First-principles data

Ca5Co2Sc2O12 (calcium cobalt scandium oxide) [C2] / Boltzmann equation in r2SCAN+U (remark: without scattering by spins) / ratio of the lattice thermal conductivity in r2SCAN+U at 300 K in the best direction to that in the worst: 2.3 / lattice thermal conductivity in r2SCAN+U at 300 K in the worst direction: 3.62 W/(m K) / mean lattice thermal conductivity at 300 K by the Boltzmann equation in r2SCAN+U: 5.25 W/(m K)